Simulation summary

At the GGA-PBEsol level, Ta3PtSi4 (space group Pm, monoclinic) shows a cell volume V of 120.6 Å³ and a number of atoms in the cell of 8.
At the GGA-PBEsol level, Pb2HfTiSe6 (space group P-1, triclinic) shows a unit cell volume of 254.4 Å³ and a number of atoms in the cell of 10.
At the r2SCAN+rVV10 level, CeThSe2 (space group I41/amd, tetragonal) shows a unit-cell volume of 421.4 Å³, a number of atoms in the cell of 16 and a volume per atom of 26.34 Å³.
At the GGA-PBEsol level, TaWN2 (space group P-6, hexagonal) shows a volume of the conventional unit cell (Z = 3) of 131.9 Å³.
According to r²SCAN, CaNiH3 (space group Pm-3m) has a cell volume V (Z = 1) of 42.95 Å³.
According to GGA-PBEsol, PbHg3TeSe3 (space group Cm, monoclinic) has a cell volume V (Z = 2) of 474.7 Å³.
According to HSE, Zr2WV3 (space group R-3m, rhombohedral) has a conventional cell volume (hexagonal axes) of 302.1 Å³ and a number of atoms in the cell of 18.
At the HSE level, TiO2 (space group P63/mmc, hexagonal) shows a unit-cell volume (12 atoms) of 287.8 Å³.